Calculated properties

At the r2SCAN with HSE06 band edges level, interstitial Ga in luzonite Ga3AlAs4 [P-43m] (in the growth that favours it most) (remark: further charges may be stable) shows a formation energy with Fermi level at valence band top (charge +2) of 1.79 eV and a formation energy with Fermi level at valence band top (charge +1) of 1.82 eV.

At the r2SCAN+rVV10 with HSE06 band edges level, Te on As's site in Ba3As14 [P21/c] (site 4e at 0.39 0.56 0.82, in the growth that favours it most) shows a formation energy with Fermi level at valence band top (charge +1) of 0.46 eV, a formation energy with Fermi level at valence band top (charge 0) of 1.58 eV and a formation energy with Fermi level at valence band top (charge -1) of 2.88 eV.

According to r2SCAN+rVV10 with HSE06 band edges, Er-site Zr in orthorhombic CdErCsTe<sub>3</sub> [No. 63] (in the growth environment that most promotes this defect) has a formation energy with Fermi level at valence band top (charge +1) of -0.56 eV, a formation energy with Fermi level at valence band top (charge 0) of 0.57 eV and a formation energy with Fermi level at valence band top (charge -1) of 2.47 eV.

According to r2SCAN with HSE06 band edges, Tb on Cu's site in CuNbO3 [C2/m] (site 4g at 0 0.15 0, in the growth that favours it most) (remark: further charges may be stable) has a formation energy with Fermi level at valence band top (charge +2) of -0.71 eV.

At the r2SCAN+rVV10 with HSE06 band edges level, Mg-site vanadium in monoclinic GaMgAgSe<sub>3</sub> [No. 8] (in the growth environment that most promotes this defect) shows a formation energy with Fermi level at valence band top (charge +1) of 0.47 eV, a formation energy with Fermi level at valence band top (charge 0) of 1.15 eV and a formation energy with Fermi level at valence band top (charge -1) of 3.21 eV.

At the r2SCAN+rVV10 with HSE06 band edges level, Ge-site Co in monoclinic CdAg<sub>2</sub>GeTeSe<sub>3</sub> [No. 8] (in the growth environment that most promotes this defect) (remark: further charges may be stable) shows a formation energy with Fermi level at valence band top (charge +1) of 1.41 eV, a formation energy with Fermi level at valence band top (charge -1) of 1.53 eV and a formation energy with Fermi level at valence band top (charge -2) of 2.44 eV.

At the r2SCAN with HSE06 band edges level, O vacancy in ZnTi(BO3)2 [P21/c] (site 4e at 0.06 0.67 0.9, in the growth that favours it most) (remark: further charges may be stable) shows a formation energy with Fermi level at valence band top (charge +2) of -4.63 eV, a formation energy with Fermi level at valence band top (charge +1) of -1.17 eV and a formation energy with Fermi level at valence band top (charge 0) of 2.32 eV.

According to r2SCAN with HSE06 band edges, an Ag vacancy defect in kesterite-type ZnAg<sub>2</sub>GeSe<sub>4</sub> (2c site (0, 0.5, 0.25), most favorable growth conditions for this defect) has a formation energy with Fermi level at valence band top (charge +1) of 1.16 eV, a formation energy with Fermi level at valence band top (charge 0) of 0.78 eV and a formation energy with Fermi level at valence band top (charge -1) of 0.82 eV.